DFT results

Fm-3m Al(110) on Pnma NdGaO3(001) | r²SCAN+rVV10 with HSE06 band edges (remark: this method failed a lab check: a barrier's change between two metals on one substrate; 4f levels left out) | electron Schottky barrier: 2.03 eV | hole Schottky barrier: 3.64 eV
palladium ditelluride (0001)/barium aluminate (0001) | r²SCAN+rVV10 with HSE06 band edges (remark: this method failed a lab check: a barrier's change between two metals on one substrate) | electron Schottky barrier: 3.52 eV | hole Schottky barrier: 2.11 eV